Simulation summary

BBaPt₂ in P4/mbm, wavelength: 633, thickness: 10 by GGA-PBEsol → a* (+ red, − green) 2, b* color value (+ yellow, − blue) -5, CIELAB chroma C*_ab 5, total solar absorptance of a smooth, flat surface 63 %, daylight transmittance at a film thickness of 10 nm 42 %, photon-energy span of the hyperbolic band 0.00 eV